Computed values

According to r2SCAN+rVV10, trigonal CsPdScCl6 (space group P312, trigonal) has a heat of formation of -1.85 eV per atom.
According to r2SCAN with HSE06 band edges, interstitial H in β-MgMoO4 (space group C2/m) (in the growth that favours it most) has a defect formation energy of the +1 charge state for EF at the valence band edge of -2.19 eV, a defect formation energy of the 0 charge state for EF at the valence band edge of 1.44 eV and a defect formation energy of the -1 charge state for EF at the valence band edge of 6.18 eV.
According to r2SCAN with HSE06 band edges, F_O in monoclinic Li3SbO4 (space group P2/c, monoclinic) (4g (0.26, 0.14, 0.02)) has a (+/-) defect level above the top of the valence band of 3.96 eV and a (+/-) defect level below the bottom of the conduction band of 1.19 eV.
According to r2SCAN+rVV10, the cubic TiN (100)/tetragonal AgGaTe2 (110) interface has a shortest nearest-neighbour distance across the interface of 2.72 Å and a dipole potential step across the interface of -2.23 eV.